First-principles data

Compound & Symmetry & System & Functional & Remark & Result & experiment \\
\hline
1T-Gd$_{2}$CCl$_{2}$ & - & - & r2SCAN+rVV10 & - & T$_{CW}$ 12 K & - \\
Al6(C3H8N6)F20·2H2O & P1 & - & r2SCAN+rVV10 & - & formation energy from the elements -2.27 eV/atom & - \\
Ba0.5Sr0.5ZrO3/La0.5Y0.5LuO3 on SrZr0.25Sn0.75O3(001) & - & - & a dielectric-dependent hybrid + SOC & this method failed a lab check: barrier for electrons & CBM of La$_{0.5}$Y$_{0.5}$LuO$_{3}$ relative to Ba$_{0.5}$Sr$_{0.5}$ZrO$_{3}$ 1.95 eV & - \\
MgCd2O3 & P-3m1 & +1.5% biaxial strain in the (0001) plane & PET-OMat-S (machine-learned potential) & - & strain energy E$_{s}$ 3.778 meV/atom; mean in-plane stress (negative in compression) 3.234 GPa & - \\
NbAu$_{2}$ contact to 4H-SiC(0001) & - & - & DFT (r2SCAN) & - & energy per unit interface area 1.66 J/m² & - \\
cubic pyrochlore Nb$_{2}$Cd$_{2}$O$_{7}$ & - & - & DFT (r2SCAN) & without LO-TO splitting & top zone-centre optical mode 889 cm^-1 & - \\
Au$_{5}$Pd$_{2}$Ba$_{5}$ & C2/m & - & DFT (r2SCAN) & - & average volume of barium atoms by Bader partitioning 27.9 Å^3; average volume of palladium atoms by Bader partitioning 25.9 Å^3; average volume of gold atoms by Bader partitioning 34.3 Å^3 & - \\
UCd$_{2}$Rb$_{2}$Se$_{4}$ & C2/m & - & r2SCAN+rVV10 & - & calculated fundamental gap including spin–orbit effects 0.00 eV & - \\
ZnFeSiO4 & Cmcm & - & r2SCAN+U & - & m$_{e}$* (DOS) 0.38 m0; conduction band effective density of states N$_{c}$ at 300 K 5.9e+18 cm^-3; energy offset of the next same-spin conduction band 1.61 eV; m$_{h}$* 10 m0; hole density-of-states effective mass 15 m0; effective density of states in the valence band at 300 K 1.5e+21 cm^-3 & - \\
Hf2Co & Pnma & - & DFT (r2SCAN) & - & calculated E$_{gap}$ 0.00 eV & Hf2Co (E9_3, Fd-3m): band gap 0 eV (a metal, no gap) \\
InSbS$_{3}$ & C2/m & - & r2SCAN+rVV10 & - & EFG V$_{zz}$ (In) -10.5 ×10²¹ V/m²; indium electric field gradient (EFG) asymmetry parameter 0.34; magnitude of C$_{Q}$(In) 197 MHz; maximum indium nuclear quadrupole resonance (NQR) frequency 32.5 MHz; EFG V$_{zz}$ (Sb) -11.9 ×10²¹ V/m²; antimony electric field gradient (EFG) asymmetry parameter 0.06 & - \\
Ir$_{3}$V & Pm-3m & - & PBEsol + SOC & - & maximum phonon energy 35 meV & - \\
MoHgF$_{6}$ & Fm-3m & - & r2SCAN+rVV10 & - & calculated lowest direct bandgap 0.267 eV & - \\
V6RhGa & Pm-3 & Fe substituting for Rh, 1 in 4 & r2SCAN+rVV10 & - & DOS within ~0.4 eV of E$_{F}$ 0.961 states/eV per atom & - \\
ZnRuNi$_{2}$ & P4/mmm & - & DFT (r2SCAN) & - & PDOS(E$_{F}$) of nickel 3d orbitals per eV per atom of Ni 0.60; PDOS(E$_{F}$) of ruthenium 4d orbitals per eV per atom of Ru 1.24; PDOS(E$_{F}$) of zinc 3d orbitals per eV per atom of Zn 0.008 & - \\
La5AlSi2O13 & P21/m & - & DFT (r2SCAN) & - & bulk elastic modulus 129 GPa & - \\
K2PbCoO4 & I-4 & - & r2SCAN+U & - & energy above hull (E$_{hull}$) 56 meV/atom; crystal density 5.01 g/cc; energy of formation including the spin-orbit interaction -1.360 eV/atom & - \\
wurtzite-stannite ZnCu$_{2}$GeS$_{4}$ & - & sulfur vacancy defect, 4b site (0.24, 0.84, 0.87), under growth conditions most favorable to the defect & r2SCAN with HSE06 band edges & further charges may be stable & defect formation energy at the valence band maximum (q = 0) 1.78 eV & - \\
GaInSc$_{3}$N$_{5}$ & R3m & neutral scandium vacancy defect (site 2 of 3), 40-atom simulation cell & hybrid DFT (HSE06) & - & calculated largest gap near E$_{F}$ 1.974 eV; calculated highest occupied to lowest unoccupied eigenvalue gap 0.000 eV & - \\
Be$_{2}$K$_{2}$Si$_{3}$O$_{9}$ & P2$_{1}$/c & - & DFT (r2SCAN) & - & bulk-to-shear modulus ratio 1.58; longitudinal sound velocity 7.44 km/s; speed of sound (transverse waves) 4.36 km/s; Debye-averaged speed of sound 4.83 km/s; Debye temperature 615 K; amorphous limit of the lattice thermal conductivity 1.6 W/mK & - \\
Cr$_{2}$SeS$_{2}$ & Immm & - & DFT (r2SCAN) & - & C44 25.7 GPa; C55 70.8 GPa; C66 47.8 GPa & - \\
Cd$_{2}$Si$_{2}$AsP$_{3}$ & C2 & electrons in the conduction band & r2SCAN + SOC & - & thermopower at 900 K for a doping level of 1e+18 cm⁻³ -578 uV/K; thermopower at 900 K for a doping level of 1e+19 cm⁻³ -383 uV/K; thermopower at 900 K for a doping level of 1e+20 cm⁻³ -214 uV/K; thermopower at 900 K for a doping level of 1e+21 cm⁻³ -100 uV/K & - \\
Zn$_{2}$Ag$_{2}$F$_{7}$ & Fd-3m & - & DFT (r2SCAN) & - & imaginary part of the interband dielectric function at 0.5 eV 4.5; imaginary part of the interband dielectric function at 0.75 eV 1.1; imaginary part of the interband dielectric function at 1 eV 0.19; imaginary part of the interband dielectric function at 1.25 eV 0.13; imaginary part of the interband dielectric function at 1.5 eV 0.18; imaginary part of the interband dielectric function at 2 eV 0.61 & - \\
Al$_{10}$Fe$_{2}$Ca & Cmcm & - & DFT (r2SCAN) & - & average volume of calcium atoms by Bader partitioning 13.0 Å^3; average volume of iron atoms by Bader partitioning 25.9 Å^3; average volume of aluminum atoms by Bader partitioning 13.8 Å^3 & - \\